Computed values

ScNbP in Pnma, No. 62
functional: r2SCAN, harmonic, at constant volume
harmonic heat capacity at 298 K by r2SCAN: 66.3 J/(mol K)

Ca2BiVO6 in Cmc21, No. 36
functional: r2SCAN, harmonic, at constant volume
harmonic heat capacity at 298 K by r2SCAN: 195 J/(mol K)

cobalt(IV) oxide (CoO2) in Pa-3, No. 205
functional: r2SCAN, harmonic, at constant volume
harmonic heat capacity at 298 K by r2SCAN: 49.2 J/(mol K)

zinc blende aluminum monophosphide (AlP)
functional: r2SCAN, harmonic, at constant volume
harmonic heat capacity at 298 K by r2SCAN: 40.8 J/(mol K)
lab value: heat capacity = 42.04 J/(mol K) (298.15 K)

vanadium(IV) sulfide (VS2) in P63/mmc, No. 194
functional: r2SCAN+rVV10, harmonic, at constant volume
remark: relaxed again to a volume 9% larger than its try's
harmonic heat capacity at 298 K by r2SCAN: 63.9 J/(mol K)

Ti5VC6 in C2/m, No. 12
functional: r2SCAN, harmonic, at constant volume
harmonic heat capacity at 298 K by r2SCAN: 204 J/(mol K)

CdAu2SnSeS3 in Cm, No. 8
functional: r2SCAN+rVV10, harmonic, at constant volume
harmonic heat capacity at 298 K by r2SCAN: 186.4 J/(mol K)

SrPtSi in P213
functional: r2SCAN+rVV10, harmonic, at constant volume
harmonic heat capacity at 298 K by r2SCAN: 69.0 J/(mol K)